At the HSE06 level, Co9CuSn2 [P-3m1] (remark: doubtful) shows a unit cell volume (12 atoms) of 161.1 Å³.
According to r²SCAN, AlCoSc [No. 63] has a cell volume (24 atoms) of 372.5 Å³.
At the r2SCAN+rVV10 level, AgTl2LiS4 [No. 82] shows a unit cell volume (Z = 2) of 388.8 Å³.
At the r²SCAN level, PdSe2 [Pa-3] shows a volume of the conventional unit cell (12 atoms) of 242.6 Å³ and a volume per atom of 20.22 Å³.
According to r2SCAN+rVV10, UHBrCl [No. 160] has a conventional cell volume (hexagonal axes) of 272.3 Å³ and a number of atoms in the cell of 12.
According to r2SCAN+D3(BJ)-ATM, AlAgPtSc [No. 216] has a volume of the unit cell of 264.2 Å³, a number of formula units Z of 4 and a volume per atom of 16.51 Å³.
According to PET-OMat (a learned potential that was trained on PBE), at its own relaxed structure and not DFT's, gallium(III) bromide [No. 14] has a conventional cell volume (16 atoms) of 690.4 Å³.
According to MEAM (force field), V5Ti [No. 12] has a unit cell volume of 172.8 Å³ and a number of atoms in the cell of 12.
At the PBEsol level, CuInSnSe4 [Imma] shows a cell volume V (Z = 4) of 665.6 Å³.
According to r2SCAN+rVV10, BiGa4InSb4 [No. 82] has a cell volume (20 atoms) of 604.2 Å³ and a volume per atom of 30.21 Å³.
At the PET-OMat-S (machine-learned potential) level, Sn2Ag3Ni3 [No. 6] shows a cell volume V (Z = 1) of 128.8 Å³ and a volume per atom of 16.10 Å³.
According to PET-OMat-S (machine-learned potential), Ir4Co8NiPt [C2] has a cell volume V (28 atoms) of 343.2 Å³.
According to PET-OMat-S (machine-learned potential), Cu4Ni4Rh [No. 139] has a volume of the conventional unit cell (Z = 2) of 208.7 Å³ and a volume per atom of 11.60 Å³.
At the r²SCAN level, Al2Ni2AgCu [No. 38] shows a unit cell volume of 153.2 Å³, a number of formula units Z of 2 and a volume per atom of 12.77 Å³.
At the HSE06 level, Hg2SeTe [No. 160] shows a volume of the unit cell (hexagonal axes) of 776.7 Å³, a number of formula units Z of 6 and a volume per atom of 32.36 Å³.
At the r²SCAN level, Ni2NpSi2 [No. 139] (remark: not the ground state) shows a volume of the unit cell (Z = 2) of 149.1 Å³ and a volume per atom of 14.91 Å³.